Simulation summary

- monoclinic PtGeSe (P2$_1$/c, monoclinic): r2SCAN optical reflectivity R at 450 nm 51 %, optical reflectivity R at 550 nm 51 %, optical reflectivity R at 633 nm 51 %, optical reflectivity R at 650 nm 50 %
- cubic AlPtMnTi (F$\bar{4}$3m, cubic): r2SCAN Pugh ratio (K/G) 1.71, longitudinal elastic wave velocity (v$_l$) 6.10 km/s, transverse wave speed c$_T$ 3.50 km/s, Debye velocity 3.88 km/s, Debye temperature 485 K, lower limit of lattice thermal conductivity 1.3 W/(m·K)
- monoclinic LaCO (C2/m, monoclinic), N substituting for O: r2SCAN with HSE06 band edges trap level E$_t$ − E$_v$ (3+/-) 2.42 eV, trap depth E$_c$ − E$_t$ (3+/-) 2.00 eV
- TiSn3O8 (Immm), V on Sn's site, site 2b at 0 0.5 0.5: HSE06 free-to-bound emission linewidth at 300 K (hole capture in charge state -1) 0.67 eV
- trigonal Ba$_2$HOBr (P3m1, trigonal): r2SCAN+rVV10 stiffness matrix element C$_{11}$ 61.3 GPa, stiffness matrix element C$_{12}$ 29.9 GPa, stiffness matrix element C$_{13}$ 25.9 GPa, stiffness matrix element C$_{33}$ 64.1 GPa, stiffness matrix element C$_{44}$ 22.3 GPa, stiffness matrix element C$_{14}$ -6.4 GPa
- monoclinic Bi$_6$ZnO$_{15}$P$_2$ (C2, monoclinic), Er substituting for Bi, site 4c at 0.03 0.54 0.74: r2SCAN with HSE06 band edges (remark: 4f levels left out) trap level E$_t$ − E$_v$ (+/0) 0.72 eV, donor ionization energy (+/0) 3.33 eV
- B-Ta2O5 (C2/c), Pt on Ta's site, in the growth that favours it most: r2SCAN with HSE06 band edges E$_{form}$ at the VBM (q = 0) 2.29 eV, E$_{form}$ at the VBM (q = -1) 3.83 eV, E$_{form}$ at the VBM (q = -2) 7.53 eV, E$_{form}$ at the VBM (q = -3) 11.51 eV
- Ba5SrO6 (C2/m), La on Sr's site: HSE06 trap level E$_t$ − E$_v$ (+/0) 3.48 eV, donor ionization energy (+/0) 0.00 eV
- trigonal AgRuF$_6$ (P$\bar{3}$1c, trigonal), at 5 GPa: HSE06 maximum site-projected spin moment 1.854 Bohr magnetons
- ScMnGe (P-62m): r2SCAN mean Bader atomic volume of scandium 11.6 Å^3, mean Bader atomic volume of manganese 15.5 Å^3, mean Bader atomic volume of germanium 24.7 Å^3
- tetragonal BiSnPd$_2$Sr (P4/nmm, tetragonal): r2SCAN cell volume per atom 24 Å3/atom
- orthorhombic PbSiGe$_2$ (Pmm2, orthorhombic): HSE06 bulk modulus K 59 GPa
- orthorhombic TaTi$_2$Si$_6$ (C222, orthorhombic): r2SCAN density ρ 5.82 g/cm³, energy above the convex hull of competing phases 10 meV per atom, cohesion energy 5.55 eV/atom, density of states at the Fermi level 0.27 per eV per atom
- cubic AlNiGe (110) surface (F$\bar{4}$3m, cubic), 7.9 Å film: PBEsol (remark: doubtful) density of states within about 0.2 eV of the Fermi energy 0.612 states/eV per atom
- monoclinic SnHgAg$_2$Te$_3$S (Cm, monoclinic), Ag vacancy, in the growth that favours it most: r2SCAN+rVV10 with HSE06 band edges E$_{form}$ at the VBM (q = 0) 0.56 eV, E$_{form}$ at the VBM (q = -1) 0.59 eV
- rhombohedral Y$_3$CeCs$_4$Se$_8$ (R$\bar{3}$m, rhombohedral): r2SCAN+rVV10 V$_{zz}$ at the Y nucleus 1.71 ×10²¹ V/m², EFG asymmetry parameter η at the Y site 0.26